Computed values

According to HSE06+SOC, electrons in BaScF5 (C2/c) (remark: The electrons are so heavy that they may hop rather than move in bands, which the calculation assumes) has a Seebeck coefficient (1e+18 cm⁻³ doping, 300 K) of -787 μV K⁻¹, a Seebeck coefficient (1e+19 cm⁻³ doping, 300 K) of -589 μV K⁻¹, a Seebeck coefficient (1e+20 cm⁻³ doping, 300 K) of -391 μV K⁻¹ and a Seebeck coefficient (1e+21 cm⁻³ doping, 300 K) of -196 μV K⁻¹.
According to r2SCAN+SOC, conduction-band electrons in monoclinic CdCu$_2$SiTe$_2$S$_2$ (#5) has a Seebeck coefficient (1e+18 cm⁻³ doping, 300 K) of -258 μV K⁻¹, a Seebeck coefficient (1e+19 cm⁻³ doping, 300 K) of -99 μV K⁻¹ and a Seebeck coefficient (1e+20 cm⁻³ doping, 300 K) of -61 μV K⁻¹.
At the r2SCAN+SOC level, holes in rhombohedral CaBa$_2$B$_6$O$_{12}$ (#148) shows a Seebeck coefficient (1e+18 cm⁻³ doping, 300 K) of 731 μV K⁻¹, a Seebeck coefficient (1e+19 cm⁻³ doping, 300 K) of 532 μV K⁻¹, a Seebeck coefficient (1e+20 cm⁻³ doping, 300 K) of 334 μV K⁻¹ and a Seebeck coefficient (1e+21 cm⁻³ doping, 300 K) of 131 μV K⁻¹.
At the HSE06+SOC level, holes in orthorhombic SnSr$_2$ (#62) shows a Seebeck coefficient (1e+18 cm⁻³ doping, 300 K) of 429 μV K⁻¹, a Seebeck coefficient (1e+19 cm⁻³ doping, 300 K) of 238 μV K⁻¹, a Seebeck coefficient (1e+20 cm⁻³ doping, 300 K) of 91 μV K⁻¹ and a Seebeck coefficient (1e+21 cm⁻³ doping, 300 K) of 13 μV K⁻¹.
According to HSE06+SOC, conduction-band electrons in orthorhombic Zn$_2$BaSb$_2$ (#62) has a Seebeck coefficient (1e+18 cm⁻³ doping, 300 K) of -70 μV K⁻¹, a Seebeck coefficient (1e+19 cm⁻³ doping, 300 K) of -162 μV K⁻¹ and a Seebeck coefficient (1e+20 cm⁻³ doping, 300 K) of -58 μV K⁻¹.
At the r2SCAN+SOC level, holes in tetragonal HfZnN$_2$ (#122) shows a Seebeck coefficient (1e+18 cm⁻³ doping, 300 K) of 712 μV K⁻¹, a Seebeck coefficient (1e+19 cm⁻³ doping, 300 K) of 514 μV K⁻¹, a Seebeck coefficient (1e+20 cm⁻³ doping, 300 K) of 323 μV K⁻¹ and a Seebeck coefficient (1e+21 cm⁻³ doping, 300 K) of 153 μV K⁻¹.
At the r2SCAN+SOC level, conduction-band electrons in tetragonal CuAg$_2$PS$_4$ (#82) shows a Seebeck coefficient (1e+18 cm⁻³ doping, 300 K) of -308 μV K⁻¹, a Seebeck coefficient (1e+19 cm⁻³ doping, 300 K) of -133 μV K⁻¹ and a Seebeck coefficient (1e+20 cm⁻³ doping, 300 K) of -37 μV K⁻¹.
According to HSE06+SOC, conduction-band electrons in rhombohedral AuKF$_6$ (#166) has a Seebeck coefficient (1e+18 cm⁻³ doping, 300 K) of -806 μV K⁻¹, a Seebeck coefficient (1e+19 cm⁻³ doping, 300 K) of -608 μV K⁻¹, a Seebeck coefficient (1e+20 cm⁻³ doping, 300 K) of -410 μV K⁻¹ and a Seebeck coefficient (1e+21 cm⁻³ doping, 300 K) of -216 μV K⁻¹.
According to r2SCAN+SOC, holes in tetragonal ZnAg$_2$SiTe$_4$ (#82) (remark: The undoped crystal's own electrons and holes change the coefficient by 10 μV/K or more up to 10¹⁸ per cm³ at 900 K, and the second set's often at heavier doping and lower temperature too. Those values hang on the gap, and on giving electrons and holes the same relaxation time. r2SCAN usually makes a gap too narrow. HSE06 gives these bands a gap of 1.38 eV) has a Seebeck coefficient (1e+18 cm⁻³ doping, 300 K) of 395 μV K⁻¹, a Seebeck coefficient (1e+19 cm⁻³ doping, 300 K) of 218 μV K⁻¹, a Seebeck coefficient (1e+20 cm⁻³ doping, 300 K) of 104 μV K⁻¹ and a Seebeck coefficient (1e+21 cm⁻³ doping, 300 K) of 38 μV K⁻¹.
At the HSE06+SOC level, conduction-band electrons in monoclinic K$_3$VO$_8$C (#8) (remark: The electrons are so heavy that they may hop rather than move in bands, which the calculation assumes) shows a Seebeck coefficient (1e+18 cm⁻³ doping, 300 K) of -742 μV K⁻¹, a Seebeck coefficient (1e+19 cm⁻³ doping, 300 K) of -544 μV K⁻¹, a Seebeck coefficient (1e+20 cm⁻³ doping, 300 K) of -346 μV K⁻¹ and a Seebeck coefficient (1e+21 cm⁻³ doping, 300 K) of -150 μV K⁻¹.
According to r2SCAN+SOC, holes in kesterite Cu2ZnSnSe4 (I-4) (remark: The undoped crystal's own electrons and holes change the coefficient by 10 μV/K or more up to 10¹⁹ per cm³ at 300 K, up to 10²⁰ at 600 K and up to 10²⁰ at 900 K, and the second set's often at heavier doping and lower temperature too. Those values, of which some even have their sign reversed, hang on the gap, and on giving electrons and holes the same relaxation time. r2SCAN usually makes a gap too narrow. HSE06 gives these bands a gap of 0.75 eV) has a Seebeck coefficient (1e+18 cm⁻³ doping, 300 K) of -22 μV K⁻¹, a Seebeck coefficient (1e+19 cm⁻³ doping, 300 K) of 273 μV K⁻¹, a Seebeck coefficient (1e+20 cm⁻³ doping, 300 K) of 162 μV K⁻¹ and a Seebeck coefficient (1e+21 cm⁻³ doping, 300 K) of 65 μV K⁻¹.
At the HSE06+SOC level, conduction-band electrons in monoclinic Zn$_2$Ca$_2$As$_3$ (#12) shows a Seebeck coefficient (1e+18 cm⁻³ doping, 300 K) of -432 μV K⁻¹, a Seebeck coefficient (1e+19 cm⁻³ doping, 300 K) of -247 μV K⁻¹, a Seebeck coefficient (1e+20 cm⁻³ doping, 300 K) of -101 μV K⁻¹ and a Seebeck coefficient (1e+21 cm⁻³ doping, 300 K) of -12 μV K⁻¹.
According to r2SCAN+SOC, conduction-band electrons in tetragonal Sn$_4$GeSe$_5$ (#79) (remark: The undoped crystal's own electrons and holes change the coefficient by 10 μV/K or more up to 10¹⁹ per cm³ at 600 K and up to 10²⁰ at 900 K, and the second set's often at heavier doping and lower temperature too. Those values hang on the gap, and on giving electrons and holes the same relaxation time. r2SCAN usually makes a gap too narrow. HSE06 gives these bands a gap of 0.34 eV) has a Seebeck coefficient (1e+18 cm⁻³ doping, 300 K) of -431 μV K⁻¹, a Seebeck coefficient (1e+19 cm⁻³ doping, 300 K) of -241 μV K⁻¹, a Seebeck coefficient (1e+20 cm⁻³ doping, 300 K) of -76 μV K⁻¹ and a Seebeck coefficient (1e+21 cm⁻³ doping, 300 K) of -26 μV K⁻¹.
According to HSE06+SOC, conduction-band electrons in monoclinic Mg$_2$Sr$_2$P$_3$ (#12) has a Seebeck coefficient (1e+18 cm⁻³ doping, 300 K) of -494 μV K⁻¹, a Seebeck coefficient (1e+19 cm⁻³ doping, 300 K) of -299 μV K⁻¹ and a Seebeck coefficient (1e+20 cm⁻³ doping, 300 K) of -129 μV K⁻¹.
According to HSE06+SOC, holes in triclinic SnAu$_2$BaSeS$_3$ (#1) has a Seebeck coefficient (1e+18 cm⁻³ doping, 300 K) of 432 μV K⁻¹, a Seebeck coefficient (1e+19 cm⁻³ doping, 300 K) of 239 μV K⁻¹ and a Seebeck coefficient (1e+20 cm⁻³ doping, 300 K) of 80 μV K⁻¹.
At the r2SCAN+SOC level, conduction-band electrons in tetragonal In$_2$Ba$_2$O$_5$ (#123) (remark: The undoped crystal's own electrons and holes change the coefficient by 10 μV/K or more up to 10¹⁸ per cm³ at 900 K, and the second set's often at heavier doping and lower temperature too. Those values hang on the gap, and on giving electrons and holes the same relaxation time. r2SCAN usually makes a gap too narrow. HSE06 gives these bands a gap of 1.45 eV) shows a Seebeck coefficient (1e+18 cm⁻³ doping, 300 K) of -305 μV K⁻¹, a Seebeck coefficient (1e+19 cm⁻³ doping, 300 K) of -129 μV K⁻¹ and a Seebeck coefficient (1e+20 cm⁻³ doping, 300 K) of -35 μV K⁻¹.
At the r2SCAN+SOC level, conduction-band electrons in chalcopyrite CuBS$_2$ shows a Seebeck coefficient (1e+18 cm⁻³ doping, 300 K) of -396 μV K⁻¹, a Seebeck coefficient (1e+19 cm⁻³ doping, 300 K) of -206 μV K⁻¹, a Seebeck coefficient (1e+20 cm⁻³ doping, 300 K) of -70 μV K⁻¹ and a Seebeck coefficient (1e+21 cm⁻³ doping, 300 K) of -42 μV K⁻¹.
According to r2SCAN+SOC, holes in α-PbO2-type GeO$_2$ (#60) has a Seebeck coefficient (1e+18 cm⁻³ doping, 300 K) of 686 μV K⁻¹, a Seebeck coefficient (1e+19 cm⁻³ doping, 300 K) of 488 μV K⁻¹, a Seebeck coefficient (1e+20 cm⁻³ doping, 300 K) of 296 μV K⁻¹ and a Seebeck coefficient (1e+21 cm⁻³ doping, 300 K) of 141 μV K⁻¹.
According to r2SCAN+SOC, conduction-band electrons in monoclinic AlCdAgTe$_3$ (#8) (remark: The undoped crystal's own electrons and holes change the coefficient by 10 μV/K or more up to 10¹⁸ per cm³ at 900 K, and the second set's often at heavier doping and lower temperature too. Those values hang on the gap, and on giving electrons and holes the same relaxation time. r2SCAN usually makes a gap too narrow. HSE06 gives these bands a gap of 1.22 eV) has a Seebeck coefficient (1e+18 cm⁻³ doping, 300 K) of -240 μV K⁻¹, a Seebeck coefficient (1e+19 cm⁻³ doping, 300 K) of -90 μV K⁻¹ and a Seebeck coefficient (1e+20 cm⁻³ doping, 300 K) of -73 μV K⁻¹.
According to r2SCAN+SOC, holes in α-GaCuO$_2$ (remark: The undoped crystal's own electrons and holes change the coefficient by 10 μV/K or more up to 10¹⁸ per cm³ at 900 K, and the second set's often at heavier doping and lower temperature too. Those values hang on the gap, and on giving electrons and holes the same relaxation time. r2SCAN usually makes a gap too narrow. HSE06 gives these bands a gap of 2.43 eV) has a Seebeck coefficient (1e+18 cm⁻³ doping, 300 K) of 800 μV K⁻¹, a Seebeck coefficient (1e+19 cm⁻³ doping, 300 K) of 602 μV K⁻¹, a Seebeck coefficient (1e+20 cm⁻³ doping, 300 K) of 404 μV K⁻¹ and a Seebeck coefficient (1e+21 cm⁻³ doping, 300 K) of 206 μV K⁻¹.
According to HSE06+SOC, conduction-band electrons in orthorhombic PbCs$_2$O$_3$ (#63) has a Seebeck coefficient (1e+18 cm⁻³ doping, 300 K) of -400 μV K⁻¹, a Seebeck coefficient (1e+19 cm⁻³ doping, 300 K) of -210 μV K⁻¹ and a Seebeck coefficient (1e+20 cm⁻³ doping, 300 K) of -68 μV K⁻¹.
At the r2SCAN+SOC level, holes in orthorhombic In$_5$S$_5$Br (#31) shows a Seebeck coefficient (1e+18 cm⁻³ doping, 300 K) of 510 μV K⁻¹, a Seebeck coefficient (1e+19 cm⁻³ doping, 300 K) of 314 μV K⁻¹ and a Seebeck coefficient (1e+20 cm⁻³ doping, 300 K) of 133 μV K⁻¹.
At the HSE06+SOC level, holes in Sr3BiAs (Pmmn) shows a Seebeck coefficient (1e+18 cm⁻³ doping, 300 K) of 469 μV K⁻¹, a Seebeck coefficient (1e+19 cm⁻³ doping, 300 K) of 274 μV K⁻¹, a Seebeck coefficient (1e+20 cm⁻³ doping, 300 K) of 99 μV K⁻¹ and a Seebeck coefficient (1e+21 cm⁻³ doping, 300 K) of 48 μV K⁻¹.
According to r2SCAN+SOC, holes in rhombohedral Y$_2$S$_3$O$_{12}$ (#167) (remark: The holes are so heavy that they may hop rather than move in bands, which the calculation assumes) has a Seebeck coefficient (1e+18 cm⁻³ doping, 300 K) of 762 μV K⁻¹, a Seebeck coefficient (1e+19 cm⁻³ doping, 300 K) of 564 μV K⁻¹, a Seebeck coefficient (1e+20 cm⁻³ doping, 300 K) of 367 μV K⁻¹ and a Seebeck coefficient (1e+21 cm⁻³ doping, 300 K) of 174 μV K⁻¹.